- Be2Ca3NaS2Si2 (R-3m): r²SCAN cell volume (hexagonal axes) 622.2 Å³, number of formula units Z 3
- VMo (P4/nmm): HSE06 unit cell volume 56.53 Å³, number of atoms in the cell 4
- NaBa8Cu3(AsO4)7(SO4) (P1): r²SCAN+U cell volume (52 atoms) 902.7 Å³
- lead iron oxide PbFeO2 (P4/mmm): PET-OMat-S (machine-learned potential) conventional cell volume (4 atoms) 59.88 Å³
- intermetallic Ta5Cr (P4/mmm): LDA conventional cell volume (Z = 1) 97.45 Å³, volume per atom 16.24 Å³
- intermetallic Pt3Pd2 (P-3m1): EAM (force field) cell volume V (Z = 1) 74.28 Å³
- barium iridium arsenide BaIrAs (P213): r²SCAN conventional cell volume 300.4 Å³, number of formula units Z 4
- intermetallic WPb2 (P6222): PBE unit cell volume (9 atoms) 205.3 Å³
- AsAuTe4 (C2/m): PET-OMat-S (machine-learned potential) unit cell volume 334.1 Å³, number of formula units Z 2
- Nb4GaS8 (F-43m): MACE-MPA-0 (machine-learned potential) unit-cell volume 1032 Å³, number of formula units Z 4
- Bi2S5Si (P-1): r²SCAN+rVV10 cell volume V (Z = 2) 408.0 Å³
- Hf2Ni2Al (P4/mbm): PET-OMat-S (machine-learned potential) cell volume V (Z = 2) 159.6 Å³